DFT results

compound, space group, case, theory, remark, result
Rb₂LiBi, Cmcm, -1% biaxial strain parallel to (001), LDA, -, "energy relative to the unstrained cell 0.760 meV/atom; mean in-plane stress, positive in tension -0.294 GPa"
Li₂Mg₂P₃O₉N, P2₁3, "substitutional C on the O site, Wyck. 12b, frac. coords. -0.01 0.63 0.1", r²SCAN with HSE06 band edges, -, emission width at 300 K (hole capture at charge -1) 0.85 eV
HgPbP14, Pnma, "interstitial H, in the growth that favours it most", r²SCAN with HSE06 band edges, -, formation energy with Fermi level at valence band top (charge +1) 0.27 eV; formation energy with Fermi level at valence band top (charge 0) 1.93 eV; formation energy with Fermi level at valence band top (charge -1) 3.12 eV
Sb2Te3 on InSe, -, -, r²SCAN+rVV10, -, binding energy 13.33 meV/Å²; spacing 3.519 Å; interface dipole -0.086 eV
Ba₂InTaO₆, Fm3̄m, substitutional Co on the Ta site, r²SCAN with HSE06 band edges, -, zero phonon line (hole capture at charge -3) 3.42 eV; relaxation energy (hole capture at charge -3) 0.77 eV; mean phonon energy (hole capture at charge -3) 65 meV; lower bound on the Huang Rhys factor (hole capture at charge -3) 11.8; emission peak if radiative (hole capture at charge -3) 2.65 eV
C₈H₂₀I₄N₄Zn, P1̄, -, r²SCAN+rVV10, -, "electrons per atom (filled shells, N 2p) 3.8; band centre from the valence band top (filled shells, N 2p) -5.30 eV; electrons per atom (filled shells, H 1s) 0.7; band centre from the valence band top (filled shells, H 1s) -5.77 eV; electrons per atom (filled shells, Zn 3d) 10; band centre from the valence band top (filled shells, Zn 3d) -5.23 eV"
Y₂MgBi, P4/mmm, -, r²SCAN+rVV10, -, plasma frequency 2.16 eV; rms Fermi velocity 5.73 ×10⁵ m/s; resistivity times mean free path 63.5 ×10⁻¹⁶ Ω m²; lowest plasma frequency 1.73 eV; highest plasma frequency 2.84 eV; resistivity times mean free path along best axis 36.9 ×10⁻¹⁶ Ω m²
CdCo2F6, P-31m, at 300 K, r²SCAN+U, -, frequency below which heat is carried in 100 nm grains (50%) 68 cm-1; frequency below which heat is carried in 100 nm grains (90%) 190 cm-1
rhombohedral B₄C, -, mobile holes (h⁺), r²SCAN + spin-orbit coupling, -, highest power factor over relaxation time (300 K) 35 ×10¹⁰ W/(m K² s); highest power factor over relaxation time (600 K) 64 ×10¹⁰ W/(m K² s); highest power factor over relaxation time (900 K) 90 ×10¹⁰ W/(m K² s)
Li2V(AsO4)(CO3), P21/m, -, r²SCAN, -, nearest neighbours (C–O) 1.25 Å; nearest neighbours (As–O) 1.68 Å; nearest neighbours (V–O) 1.94 Å; nearest neighbours (Li–O) 1.99 Å
LaCeAl₂O₆, P4/mmm, -, r²SCAN+U, -, mean electron mass 19.00 electron masses
C₁₂H₁₂O₃S, P1̄, -, r²SCAN+rVV10, -, energy above hull 165 meV/atom; cohesive energy 4.97 eV/atom; density 1.46 g/cm³
C₁₁H₆AgNO₄, P1̄, -, r²SCAN+rVV10, -, elastic constant (C24) 2.5 GPa; elastic constant (C25) 1.0 GPa; elastic constant (C26) 14.5 GPa; elastic constant (C34) 6.3 GPa; elastic constant (C35) -2.5 GPa; elastic constant (C36) 2.3 GPa
Rb2NbI4Br2, C2/m, -, HSE06, -, theoretical band gap 1.5 eV
Hf₄NiAs, P4/mcc, -, PBEsol, -, lowest optical phonon at the zone centre (negative if imaginary) 78.93 cm⁻¹
Hf₄AuC₂Sb, P6̄m2, -, r²SCAN, -, reflectance (450 nm) 38 %; reflectance (550 nm) 52 %; reflectance (633 nm) 58 %; reflectance (650 nm) 58 %
rutile SnO₂, -, shear strain of +0.75% between the [110] and [001] directions, PBEsol, -, energy relative to the unstrained cell 0.052 meV/atom; shear stress 0.684 GPa
SrSn3, P4mm, -, r²SCAN, -, interband ε2 (0.5 eV) 95; interband ε2 (0.75 eV) 75; interband ε2 (1 eV) 58; interband ε2 (1.25 eV) 43; interband ε2 (1.5 eV) 32; interband ε2 (2 eV) 21
SrS3, P-421m, "N on S's site, site 4e at 0.18 0.68 0.47", r²SCAN with HSE06 band edges, -, unpaired electrons (charge +1) 0.00; unpaired electrons (charge 0) 1; unpaired electrons (charge -1) 0.00
Zn0.4375Mg0.5625S0.6875Te0.3125/Hg0.125Zn0.875S0.25Se0.75 on ZnSe(001), -, -, HSE06 + spin-orbit coupling, -, electron barrier from the first layer into the second -0.634 eV; hole barrier from the first layer into the second 0.240 eV; theoretical first layer's gap 2.40 eV; theoretical second layer's gap 2.01 eV
Ba3Zn2In3, Cmcm, -, r²SCAN, -, "electrons per atom (filled shells, Ba 5p) 6.0; band centre from the Fermi level (filled shells, Ba 5p) -13.96 eV; electrons per atom (filled shells, Zn 3d) 10; band centre from the Fermi level (filled shells, Zn 3d) -7.16 eV; electrons per atom (filled shells, In 5s) 1.6; band centre from the Fermi level (filled shells, In 5s) -5.17 eV"
Y₄N₂Te₂Se, C2/m, mobile holes (h⁺), HSE06 + spin-orbit coupling, -, highest power factor over relaxation time (300 K) 11 ×10¹⁰ W/(m K² s); highest power factor over relaxation time (600 K) 26 ×10¹⁰ W/(m K² s); highest power factor over relaxation time (900 K) 38 ×10¹⁰ W/(m K² s)
monoclinic HfO2, P21/c, C on O's site next to Sr on Hf's site, r²SCAN, -, metastable transition level above valence band (+3/+2) 1.04 eV; metastable transition level above valence band (0/-1) 2.37 eV
C4H10BClN2O, P-1, -, r²SCAN+rVV10, -, elastic constant (C44) 8.7 GPa; elastic constant (C55) 5.8 GPa; elastic constant (C66) 9.1 GPa; elastic constant (C14) 1.5 GPa; elastic constant (C15) 2.8 GPa; elastic constant (C16) 1.3 GPa
8H-ZnS, P6₃mc, -, MACE-MPA-0 (machine-learned potential), -, lowest optical phonon at the zone centre (negative if imaginary) 32.25 cm⁻¹
HgZn₃STe₃, R3m, -, HSE06, -, theoretical band gap 0.5 eV
Mn₂NiAuN, P4/mmm, -, r²SCAN, -, "electrons per atom (filled shells, Mn 3d) 5.5; band centre from the Fermi level (filled shells, Mn 3d) -3.42 eV; electrons per atom (filled shells, Ni 3d) 8.8; band centre from the Fermi level (filled shells, Ni 3d) -1.87 eV; electrons per atom (filled shells, Au 5d) 9.7; band centre from the Fermi level (filled shells, Au 5d) -5.22 eV"
AcBeBrF4, C2/m, -, r²SCAN shifted to the HSE06 gap, -, refractive index at long wavelengths 1.61; electronic permittivity 2.60; refractive index at 589 nm 1.63; birefringence at long wavelengths 0.086; birefringence at 589 nm 0.093; Abbe number 49
Mg₃PdAu₂Ga₃, P6̄2m, -, r²SCAN, -, elastic constant (C11) 159 GPa; elastic constant (C12) 78.7 GPa; elastic constant (C13) 74.5 GPa; elastic constant (C33) 86.5 GPa; elastic constant (C44) 43.1 GPa
Ba2GaAl7, P-4m2, -, r²SCAN, -, field gradient Vzz (Ba) 2.84 ×10²¹ V/m²; field gradient's asymmetry (Ba) 0.29; quadrupole coupling size (Ba) 16.2 MHz; highest NQR line (Ba) 8.22 MHz; field gradient Vzz (Ga) -6.55 ×10²¹ V/m²; field gradient's asymmetry (Ga) 0.00
K₆Si₂O₇, P2₁/c, mobile holes (h⁺), HSE06 + spin-orbit coupling, "The holes are so heavy that they may hop rather than move in bands, which the calculation assumes", Seebeck coefficient at 900 K (doping 1e+18 per cm³) 822 μV/K; Seebeck coefficient at 900 K (doping 1e+19 per cm³) 624 μV/K; Seebeck coefficient at 900 K (doping 1e+20 per cm³) 425 μV/K; Seebeck coefficient at 900 K (doping 1e+21 per cm³) 224 μV/K
La₂PtCu, Amm2, -, PBEsol, -, lowest optical phonon at the zone centre (negative if imaginary) 68.28 cm⁻¹